First-principles data

Cs2KCo3Se6 [C2/m]; HSE06; cell volume (Z = 2): 550.3 Å³
Pd8BiTe2 [Cm]; r2SCAN; unit-cell volume: 390.3 Å³; number of formula units Z: 2
Sr4Bi3I [Im-3m]; r2SCAN+rVV10; cell volume: 560.0 Å³; number of formula units Z: 2
ZrSnS4 [Imma]; LDA; conventional cell volume (Z = 4): 536.8 Å³
BF2 [P21/c]; HSE06+D3; unit cell volume: 163.8 Å³; number of formula units Z: 4
In3B2PSb4 [R3m]; MACE-MPA-0 (machine-learned potential); volume of the conventional unit cell (hexagonal axes, 30 atoms): 798.8 Å³
K2CN2 [C2/m]; MS0; conventional cell volume (Z = 2): 181.9 Å³
PdSi2 [Fm-3m]; r2SCAN; unit-cell volume (12 atoms): 192.2 Å³; volume per atom: 16.01 Å³
InSe [R-3m]; r2SCAN+rVV10; unit cell volume (hexagonal axes): 355.2 Å³; number of atoms in the cell: 12
PdWS3Se [P3m1]; rev-vdW-DF2; volume of the unit cell: 114.4 Å³; number of formula units Z: 1; volume per atom: 19.06 Å³
Be2PN3 [Cmc2_1]; r2SCAN; unit-cell volume (Z = 4): 187.4 Å³
pyrite FeS2 [Pa-3]; PBE; unit cell volume: 157.6 Å³; number of atoms in the cell: 12